First-principles data

Within r2SCAN+U, BiNi2ScO6 [R3] is found to have a 50 K vibrational entropy of 9 J/(mol K), a 100 K vibrational entropy of 38 J/(mol K), a 200 K vibrational entropy of 116 J/(mol K), a 298 K vibrational entropy of 187 J/(mol K), a 600 K vibrational entropy of 339 J/(mol K) and a 1000 K vibrational entropy of 461 J/(mol K). LiHoW<sub>2</sub>O<sub>8</sub> [P2/c] was studied in r2SCAN meta-GGA, where its 50 K vibrational entropy equals 24 J/(mol K), its 100 K vibrational entropy equals 70 J/(mol K), its 200 K vibrational entropy equals 163 J/(mol K), its 298 K vibrational entropy equals 244 J/(mol K), its 600 K vibrational entropy equals 419 J/(mol K) and its 1000 K vibrational entropy equals 563 J/(mol K). Within r2SCAN meta-GGA, SrPtWO<sub>6</sub> [P312] is found to have a 50 K vibrational entropy of 19.8 J/(mol K), a 100 K vibrational entropy of 57.6 J/(mol K), a 200 K vibrational entropy of 129.6 J/(mol K), a 298 K vibrational entropy of 190.8 J/(mol K), a 600 K vibrational entropy of 324.0 J/(mol K) and a 1000 K vibrational entropy of 432.9 J/(mol K). Within r2SCAN meta-GGA, NdB<sub>4</sub> (neodymium tetraboride) [P4/mbm] is found to have a 50 K vibrational entropy of 3.5 J/(mol K), a 100 K vibrational entropy of 14.0 J/(mol K), a 200 K vibrational entropy of 37.5 J/(mol K), a 298 K vibrational entropy of 62.0 J/(mol K), a 600 K vibrational entropy of 126.0 J/(mol K) and a 1000 K vibrational entropy of 183.0 J/(mol K).